DFT results

OFR2 run on PbIn₂Cl₂Br₂ in P1̄, Sn_Pb, 1 out of 5 (remark: doubtful: it includes the strain energy of another functional's geometry) finished: substitution energy = 0.66 eV
r2SCAN+D3(BJ)-ATM run on wurtzite CdTe in P63mc, Hg substituting for Cd, 1 in 18 finished: substitution energy = 0.75 eV
DFT (r2SCAN) run on ordered Hf₀.₃₇₅Zr₀.₅Ti₀.₁₂₅N in R3̄m, C_N (next to 3 Hf and 3 Zr), 1 out of 16 (remark: doubtful) finished: substitution energy = 1.39 eV
DFT (r2SCAN) run on GeSb4S7 in P21/m, Cl substituting for S (site 6 of 7), 1 in 28 (remark: doubtful: it includes the strain energy of another functional's geometry) finished: substitution energy = 0.13 eV
hybrid DFT (HSE06) run on SiC₂N₄ in Pn3̄m, Ag_Si, 1 out of 4 finished: substitution energy = 8.72 eV
hybrid DFT (HSE06) run on A15 SnMo₃ in Pm3̄n, Na_Sn, 1 out of 8 finished: substitution energy = 3.57 eV
DFT (PBEsol) run on Mo6IrPt in Pm-3, Au substituting for Ir, 1 in 4 finished: substitution energy = 0.82 eV